DFT results

Al, applied [001]–[110] shear of +1.12%; PET-OMat-S (machine-learned potential); strain energy: 0.204 meV per atom; shear stress: 0.351 GPa
orthorhombic GeSe(100)/hexagonal K₃Sb(0001) heterojunction; r2SCAN+rVV10 with HSE06 band edges; valence band offset of GeSe with respect to K₃Sb: -0.83 eV; conduction band offset of GeSe with respect to K₃Sb: -0.37 eV
AuCuBr6 (R-3); r²SCAN; V/N: 26.9 Å3/atom
NbF₄ (P2₁/c), keeping the VF₄ lattice; PBEsol+DMFT; highest long-lived on-site d-electron moment in the paramagnetic (PM) phase: 0.948 μ_B; max. instantaneous d moment: 1.372 μ_B